We ran PET-OMAD-S (machine-learned potential) on cubic perovskite Cl3KPb and found that its unit cell volume is 175.5 Å³ and its number of atoms in the cell is 5.